formula	space group	functional	result
tetragonal Cu2CdGeSe4	-	PBEsol+D3(BJ)	unit-cell volume (16 atoms) 357.1 Å³
BaLu2In3	I4/mmm	DFT-PBE	conventional cell volume (24 atoms) 809.8 Å³
PbYO	P4/nmm, no. 129	DFT-r2SCAN	conventional cell volume (6 atoms) 126.1 Å³
Ni2Co2O5	C2/m, no. 12	r2SCAN+U	unit cell volume 354.2 Å³; number of atoms in the cell 36
LaMgZn2	Amm2, no. 38	r2SCAN+SOC	unit cell volume (Z = 2) 187.7 Å³
CuGeSiO5	P2_1/c, no. 14	r2SCAN+U+rVV10	unit cell volume (32 atoms) 398.1 Å³
MoN	P6_3/mmc, no. 194	DFT-PBE	unit cell volume (8 atoms) 81.02 Å³
RbLaSn2O6	I-42m, no. 121	SevenNet-l3i5 (machine-learned potential)	cell volume 280.0 Å³; number of atoms in the cell 20
Bi2SiS5	P2_1/c, no. 14	r2SCAN+rVV10	conventional cell volume 843.5 Å³; number of atoms in the cell 32; volume per atom 26.36 Å³
Sn2TiS5Se	Cm	r2SCAN+rVV10	cell volume V (18 atoms) 406.7 Å³
TiGeO4	Cmmm, no. 65	DFT-PBE	unit-cell volume 123.2 Å³; number of atoms in the cell 12
PO2	Im-3, no. 204	SCAN+rVV10	cell volume 500.0 Å³; number of formula units Z 12
Li2HfF6	P-31m, no. 162	DFT-PBE	conventional cell volume (Z = 1) 103.2 Å³
HfZr2S3Se3	Cm	r2SCAN+D3(BJ)	cell volume V (18 atoms) 430.9 Å³
Co6RhPt	Pmma	DFT-r2SCAN	cell volume V 189.0 Å³; number of atoms in the cell 16; volume per atom 11.81 Å³
CuC5NH5Cl3	P-1, no. 2	r2SCAN+rVV10	cell volume (30 atoms) 360.3 Å³